Calculated properties

Compound  Space group  Case  measured  Theory  Sommerfeld parameter γ [mJ/(mol K²)]
Ni₃Rh  P6₃/mmc, hexagonal  (101̄0) surface, slab thickness = 8.8 Å  -  PBEsol+DMFT  51.80
MoWGe₂Si₂  P4/mmm, tetragonal  -  -  PBEsol+DMFT  1.362
InCuTiMg  -  film with its surfaces parallel to the (110) planes, ~11 Å thick  -  PBEsol+DMFT  15.780
ZrTiVS6  P3m1  -  -  PBEsol+DMFT  32.031
Cr₂W₄NbZrN₄  I4mm, tetragonal  -2.4% uniaxial strain parallel to [001]  -  PBEsol+DMFT  12.07
TiCoCu  I4mm  at 7.5 GPa  -  PBEsol+DMFT  11.031
Sc3RuAl3Sn2  P-62m  -  -  PBEsol+DMFT  7.929
NiPd₂  I4/mmm, tetragonal  (001) surface, slab thickness = 10.9 Å  -  PBEsol+DMFT  36.84
RhIn2  Fm-3m  -  -  PBEsol+DMFT  3.747
Mo2Co3Cu  R-3m  -  -  PBEsol+DMFT  39.678
PdCo₃Te₈  C2/m, monoclinic  -  -  PBEsol+DMFT  14.34
Nb₂Ta₅  I4/mmm, tetragonal  biaxially strained by -1.5% in the (001) plane  -  PBEsol+DMFT  24.052
α-MoB  -  under an applied pressure of 6 GPa  MoB (phase not stated) at ambient pressure: Sommerfeld coefficient 2.32 mJ/(mol K²)  PBEsol+DMFT  1.584
CoB  P6₃/mmc, hexagonal  keeping the IrB lattice  unstrained CoB (Pnma): Sommerfeld coefficient 0.66 mJ/(mol K²)  PBEsol+DMFT  2.294
Ni₃W  Pm3̄n, cubic  -  -  PBEsol+DMFT  1.624
NbCrN  P4/nmm  +1.6% biaxial strain in the (100) plane  -  PBEsol+DMFT  3.078
CoMo₅Ti₂  Pmmm, orthorhombic  -  -  PBEsol+DMFT  20.400
CuWTi₂  P4/mmm, tetragonal  -  -  PBEsol+DMFT  10.128
Co₄Rh₃  R3̄m, rhombohedral  -  -  PBEsol+DMFT  83.02
Ga₂Ti₃Zr₃  P6̄m2, hexagonal  -  -  PBEsol+DMFT  19.704
TiWZr₂Te₈  C2/m, monoclinic  -  -  PBEsol+DMFT  19.08
ZnAuPtNi  P4/mmm, tetragonal  m/n superlattice, m = 1, n = 1  -  PBEsol+DMFT  19.608
PtCuO2  R-3m  -  -  PBEsol+DMFT  15.352
Rh₂MgSi  P4/mmm, tetragonal  -  -  PBEsol+DMFT  3.932